Computed values

Task: estimate the MACE-MPA-0 (machine-learned potential) result for La3AgO6 [P2/m].
Answer: conventional cell volume (Z = 1) 158.9 Å³

Task: estimate the r²SCAN result for tetragonal Nb2FeOsSb2 [P-4m2].
Answer: conventional cell volume (6 atoms) 112.0 Å³

Q: What does r2SCAN+D3(BJ)-ATM give for C6H8FNS2 [P41]?
A: The conventional cell volume (72 atoms) is 709.4 Å³ and the volume per atom is 9.853 Å³.

Q: What does rSCAN give for cubic ordered Cd2Sn0.5Si0.5O4 [F-43m]?
A: The conventional cell volume is 715.3 Å³ and the number of atoms in the cell is 56.